Simulation summary

Formula; Space group; Case; Method; Remark; Binding energy of an extra hydrogen atom to the host lattice [eV]; Effective volume of one added hydrogen atom [Å3]; Difference in total cell magnetic moment (with minus without one interstitial H atom) [μB]
DyCu4Ga8; I4/mmm; hydrogen interstitial defect; r2SCAN; 4f moments left out; -0.96; 4.6; 0.00